Task: estimate the HSE06 result for NaMn3(CO3)4 (space group R32).
Answer: calculated gap of one spin 6.21 eV

Task: estimate the PBEsol+DMFT result for Mn3GaVSe8 (space group R3m).
Answer: largest lasting moment of a d shell in the paramagnet 2.392 μB and largest instantaneous moment of a d shell 2.833 μB

Task: estimate the PET-MAD-S 1.6 (machine-learned potential) result for Tl5BiTe4 (space group C2/m).
Answer: bulk modulus 21 GPa

Q: What does r2SCAN+U give for Co4B6O13 (space group I-43m)?
A: The bulk over shear modulus is 2.10, the longitudinal sound speed is 8.95 km/s, the transverse sound speed is 4.83 km/s, the mean sound speed is 5.39 km/s, the Debye temperature is 768 K and the minimum lattice thermal conductivity is 2.4 W/(m K).

Task: estimate the r2SCAN with HSE06's shift result for La2O3-TiO2-HfO2-SiO2 glass (30.7 mol% La2O3, 19.6 mol% HfO2 and 10.5 mol% SiO2, balance TiO2) (remark: a learned potential made the glass).
Answer: calculated Tauc gap 4.78 eV and refractive index at 633 nm 2.074

Q: What does HISS give for a Gd2Te3(001) slab (space group Pnma) (11.6 Å slab)?
A: The net magnetic moment is 2.8 μB per atom.

Task: estimate the r2SCAN with HSE06 band edges result for N on Te's site in Y2O2Te (space group I4/mmm) (in the growth that favours it most).
Answer: formation energy with Fermi level at valence band top (charge +1) 1.32 eV, formation energy with Fermi level at valence band top (charge 0) 2.66 eV and formation energy with Fermi level at valence band top (charge -1) 4.25 eV

Task: estimate the r2SCAN+rVV10 result for RbSr2LaBr8 (space group P2/m).
Answer: energy above hull 99 meV/atom, cohesive energy 3.97 eV/atom and density 3.72 g/cm³

Task: estimate the HSE06 result for In 3d5/2 in KInO (space group C2/m).
Answer: binding energy from the valence band top 441.77 eV

Q: What does r2SCANh give for Ce2PbC2 (space group C2/c)?
A: The volume is 23 Å³ per atom.

Task: estimate the r2SCAN result for NiInCr4S8 (space group F-43m) (remark: without LO-TO splitting).
Answer: highest zone-center phonon frequency 406 cm⁻¹

Task: estimate the r2SCAN result for MgHf3Zr2N6 (space group C2/m).
Answer: mean Bader basin volume (Mg) 4.8 Å³, mean Bader basin volume (Hf) 10.7 Å³, mean Bader basin volume (Zr) 11.8 Å³ and mean Bader basin volume (N) 13.2 Å³

Task: estimate the HSE06 result for SrCoRhO6 (space group P1).
Answer: calculated band gap 1.5 eV

Task: estimate the PBEsol result for Pb2O3 (space group Pnma).
Answer: formation energy -1.0 eV per atom
In experiments on Pb2O3 (P21/c), the formation enthalpy is -491.7 kJ/mol, or -1.019 eV/atom (298 K).

Q: What does r2SCAN shifted to the HSE06 gap give for RbP2IO8 (space group C2/m)?
A: The refractive index at long wavelengths is 1.89, the electronic permittivity is 3.57, the refractive index at 589 nm is 1.97, the birefringence at long wavelengths is 0.102, the birefringence at 589 nm is 0.128 and the Abbe number is 15.

Task: estimate the r2SCAN+SOC result for Ba3Ta6Si4O26 (space group P-62m).
Answer: valence spin splitting 0.00 meV and conduction spin splitting 0.00 meV

Q: What does HSE06 give for interstitial C in amorphous LaAlO3 (remark: this method failed its lab check; a learned potential made the glass; often metastable)?
A: The standard deviation over sites of the transition level above valence band (+1/0) is 0.32 eV.

Q: What does EAM (force field) give for a Ta4Mo3(11-20) slab (space group R3m) (11.3 Å slab)?
A: The surface energy is 2.1 J/m².

Q: What does HSE06 give for K2SmTbO4 (space group P2/m) (remark: 4f levels left out)?
A: The calculated band gap is 5.3 eV.

Task: estimate the r2SCAN+rVV10 result for CsCrP2Se3S4 (space group C2).
Answer: Neel temperature 5.5 K, mean field temperature 18 K, Curie Weiss temperature -26 K, magnon bandwidth 3.7 meV and fastest magnon speed 2.7 km/s

Task: estimate the r2SCAN result for a neutral Ti vacancy in Ti2GeSi3 (space group C2221) (site 4a at 0.25 0 0, Ti-rich).
Answer: unrelaxed formation energy 4.09 eV and change of net moment 0.0 μB

Q: What does HSE06 give for Na2MnFeF7 (space group Imma)?
A: The calculated least direct gap is 2.06 eV.

Task: estimate the LDA+SOC result for Rh7Co (space group Fm-3m) (remark: not the ground state).
Answer: density of states within about 0.2 eV of the Fermi level 1.491 states/eV per atom, largest spin moment on one atom 1.651 μB and largest orbital moment on one atom, in size 0.091 μB

Task: estimate the PBEsol result for the (101) surface of Sr3Ti2O6 (space group I4/mmm) (3.8 Å film).
Answer: density of states within about 0.2 eV of the Fermi level 1.240 states/eV per atom